Calculated properties

1. Mn3Ir (space group P4/mmm): r2SCAN meta-GGA density of states at the Fermi energy including spin-orbit interaction 0.45 per eV per atom, E_coh with spin-orbit coupling 4.28 eV atom⁻¹
2. InMn₈Hf₃ (space group #156): r2SCAN meta-GGA density of states at the Fermi energy including spin-orbit interaction 0.68 per eV per atom
3. Ga₅Pt₂Ca (space group #71): r2SCAN meta-GGA density of states at the Fermi energy including spin-orbit interaction 0.26 per eV per atom
4. Pd9AuGa2 (space group P4/mmm): r2SCAN meta-GGA density of states at the Fermi energy including spin-orbit interaction 0.70 per eV per atom
5. In₆PtCa₂ (space group #164): r2SCAN meta-GGA density of states at the Fermi energy including spin-orbit interaction 0.43 per eV per atom
6. La₄GeSb₂ (space group #122): r2SCAN+rVV10 density of states at the Fermi energy including spin-orbit interaction 0.92 per eV per atom
7. AuCuCa₂ (space group #38): r2SCAN meta-GGA density of states at the Fermi energy including spin-orbit interaction 0.55 per eV per atom
8. Pd2PtIn (space group P4/mmm): r2SCAN meta-GGA density of states at the Fermi energy including spin-orbit interaction 0.66 per eV per atom